Simulation summary

r2SCAN meta-GGA run on Sc5Bi2As2 in Cmce finished: PDOS(EF) of scandium 3d orbitals per eV per atom of Sc = 0.92, PDOS(EF) of bismuth 6s orbitals per eV per atom of Bi = 0.008, PDOS(EF) of bismuth 6p orbitals per eV per atom of Bi = 0.084, PDOS(EF) of arsenic 4s orbitals per eV per atom of As = 0.009, PDOS(EF) of arsenic 4p orbitals per eV per atom of As = 0.065
r2SCAN+rVV10 run on Cs3Tb3PuS8 in R-3m (remark: 4f levels left out) finished: convex hull distance ΔE_hull = 9 meV/atom, mass density = 4.99 g/cm^3, net moment of the non-4f electrons = 4 μB per formula unit
r2SCAN+rVV10 run on a-SiO₂–Al₂O₃–ZrO₂ (68.2 mol% SiO₂, 17.6 mol% Al₂O₃, 14.1 mol% ZrO₂) (remark: a learned potential made the glass) finished: Cahill-Pohl minimum thermal conductivity at 300 K = 1.0 W m-1 K-1, Cahill-Pohl minimum thermal conductivity at high temperature = 1.2 W m-1 K-1, P-wave velocity VP = 5.74 km s⁻¹, transverse sound velocity = 3.33 km s⁻¹
HSE06+D3 run on 1T-hafnium diselenide in P3̄m1, No. 164, [11̄00], [0001] shear strain component = +3% finished: lowest optical-branch frequency at the BZ center (negative for an imaginary mode) = 104.7 cm-1
r2SCAN meta-GGA run on NbRh on top of a-HfO₂ (remark: a learned potential made the glass; this method failed a lab check: effective work function on HfO₂) finished: effective work function of the metal on the dielectric = 3.903 eV
HSE06+SOC run on niobium oxide triiodide in C2, No. 5, positive charge carriers (holes) finished: thermopower S with 1e+18 carriers/cm³ at 900 K = 692 uV/K, thermopower S with 1e+19 carriers/cm³ at 900 K = 496 uV/K, thermopower S with 1e+20 carriers/cm³ at 900 K = 298 uV/K, thermopower S with 1e+21 carriers/cm³ at 900 K = 106 uV/K
PBEsol+DMFT run on WVS₃Se in Imm2, No. 44, S-site As (As_S) (site 2 of 3), substituted fraction x = 1/12 finished: maximum dynamically screened moment of a d shell in the paramagnetic state = 0.585 μ_B, max. d-shell μ_inst = 1.885 μ_B
HSE06+SOC run on CsAg₃Se₂ in C2/m, No. 12, free carriers (electrons) finished: thermopower S with 1e+18 carriers/cm³ at 900 K = -443 uV/K, thermopower S with 1e+19 carriers/cm³ at 900 K = -262 uV/K
r2SCAN meta-GGA run on RhPdZn4 in C2/m finished: g(EF) = 0.29 per eV per atom
r2SCAN meta-GGA run on CrHfAs₂ in P3̄m1, No. 164, Hf-site Zr (Zr_Hf), substituted fraction x = 1/8 finished: substitution energy E_sub = -0.29 eV
HSE06 hybrid DFT run on TiMnRhGe in F4̄3m, No. 216, -0.8% (001) biaxial strain finished: lowest optical-branch frequency at the BZ center (negative for an imaginary mode) = 222.7 cm-1
HSE06 hybrid DFT run on La₂Au in R3̄m, No. 166 finished: calculated VBM–CBM gap = 0.00 eV
r2SCAN+rVV10 run on Cd₃Zn₂TeS₄ in Imm2, No. 44 finished: average volume per atom = 24.0 Å^3/atom
r2SCAN meta-GGA run on Zr₂S₃ in P3̄1c, No. 163 finished: imaginary part of the interband dielectric function at 3 eV = 5.6, imaginary part of the interband dielectric function at 5 eV = 6.2
r2SCAN meta-GGA run on Co5Si3 in P63/mcm finished: average volume per atom = 10.9 Å^3/atom
HISS run on Sr₃ZnMg₃Si₂ in P6̄2m, No. 189 finished: calculated VBM–CBM gap = 0.00 eV